Calculations on SrMgSi [P42/mmc] with vdW-DF3-opt1 yield a unit cell volume of 175.7 Å³, a number of formula units Z of 2 and a volume per atom of 29.28 Å³.
Calculations on NaS3 [Imm2] with HSE yield a volume of the unit cell of 189.2 Å³ and a number of formula units Z of 2.
With r²SCAN, we obtain for Na3Ba3Ca3ScB6N12 [R3m] a conventional cell volume (hexagonal axes, 84 atoms) of 1252 Å³ and a volume per atom of 14.90 Å³.
With r²SCAN, we obtain for HoB2C2 [P4/mbm] a unit cell volume of 100.1 Å³ and a number of formula units Z of 2.
With r²SCAN, we obtain for Pr2Ge2O7 [Fd-3m] a cell volume of 1069 Å³, a number of atoms in the cell of 88 and a volume per atom of 12.15 Å³.
Calculations on In2Ga3AlN6 [Cm] with GGA-PBE yield a unit-cell volume (Z = 2) of 312.1 Å³.
With GGA-PBEsol, we obtain for MoCr4Mg [F-43m] a unit-cell volume of 309.3 Å³, a number of atoms in the cell of 24 and a volume per atom of 12.89 Å³.
Calculations on Ag2ZnTeI2 [P63mc] with r2SCAN+rVV10 yield a unit-cell volume (Z = 2) of 383.5 Å³.
Calculations on SrZnOTe [P63mc] with HSE yield a volume of the unit cell of 188.9 Å³ and a number of formula units Z of 2.
With r2SCAN+D3(BJ), we obtain for MgYZnGa [F-43m] a unit cell volume (Z = 4) of 312.4 Å³ and a volume per atom of 19.53 Å³.
Calculations on Cs2N3Br [P4/mbm] with HSE yield a volume of the unit cell (12 atoms) of 344.3 Å³.
With HSEsol, we obtain for BaAlSiN3 [P21] a volume of the conventional unit cell (Z = 2) of 149.2 Å³.
Calculations on Ti12Al3CdP2 [P-6] with rMS-RPBEl yield a unit cell volume of 299.8 Å³ and a number of atoms in the cell of 18.
With PBEsol+D3, we obtain for BCT-ZnO a unit cell volume (Z = 4) of 97.05 Å³.
Calculations on Pd4HgZn2Bi [I4/mmm] with r²SCAN yield a volume of the conventional unit cell (Z = 2) of 266.6 Å³.
Calculations on Co3Cu5 [Pmm2] with SevenNet-0 (machine-learned potential) yield a unit-cell volume of 91.89 Å³ and a number of atoms in the cell of 8.